Compound & Symmetry & Functional & CV,m at 50 K [J/(mol K)] & CV,m at 100 K [J/(mol K)] & CV,m at 200 K [J/(mol K)] & CV,m at 298 K [J/(mol K)] & CV,m at 600 K [J/(mol K)] & CV,m at 1000 K [J/(mol K)] \\
\hline
Cs₂Y₂PaSe₆ & C2/m & r2SCAN+rVV10 & 126 & 213 & 256 & 266 & 272 & 274 \\